Q: What does r2SCAN give for a single N ↔ V site swap in vanadium nitride (V8N) (P42/mnm) (charge: 0) (remark: ends as another defect, in which an exchanged atom lies far from the site that it was given)?
A: The energy cost of swapping two nearby atoms is 6.32 eV.